With PBEsol+SOC, we obtain for the neutral point defect V(Zn) in cubic Mg3ZnO4 (space group P-43m) (supercell of 32 atoms) a net spin moment of the cell of 1.999 μB, a largest spin moment on one atom of 0.302 μB and a largest orbital moment on one atom, in size of 0.002 μB.

With r2SCAN meta-GGA, we obtain for the (211) surface of Ti4V3 (space group P21/m) a work function of 4.3 eV.

Calculations on tetragonal BaLuCuFeO5 (space group P4mm) with r²SCAN+U yield a net magnetic moment of 0.0 μB per atom.

Calculations on cubic Ni4AgSe8 (space group F-43m) (uniaxial strain ε = +1.6% along [111]) with r²SCAN+rVV10 yield a volume of 20 Å³ per atom.

With r2SCAN meta-GGA, we obtain for hexagonal MgRh6SiAs3 (space group P-6m2) a states at the Fermi level per eV per atom of its element (Rh 4d) of 0.54, a states at the Fermi level per eV per atom of its element (Si 3p) of 0.13, a states at the Fermi level per eV per atom of its element (As 4s) of 0.053 and a states at the Fermi level per eV per atom of its element (As 4p) of 0.28.

Calculations on tetragonal SmZn2Al2 (space group I4/mmm) with r2SCAN meta-GGA yield a field gradient Vzz (Zn) of -0.37 ×10²¹ V/m², a field gradient's asymmetry (Zn) of 0.00, a quadrupole coupling size (Zn) of 1.08 MHz, a highest NQR line (Zn) of 0.324 MHz, a field gradient Vzz (Al) of -1.51 ×10²¹ V/m² and a field gradient's asymmetry (Al) of 0.00.

Calculations on tetragonal Sc2Zr2FeRuCo2 (space group I4mm) with BEEF-vdW yield a formation energy of -0.4 eV per atom.

Calculations on rhombohedral BaNiMo2O8 (space group R-3) with r²SCAN+U yield a vibrational free energy (50 K) of 67 meV/atom, a vibrational free energy (100 K) of 65 meV/atom, a vibrational free energy (200 K) of 52 meV/atom, a vibrational free energy (298 K) of 32 meV/atom, a vibrational free energy (600 K) of -66 meV/atom and a vibrational free energy (1000 K) of -250 meV/atom.